TlPrHg2Te4 in P3m1 by r²SCAN+rVV10 → theoretical density 7.33 g cm⁻³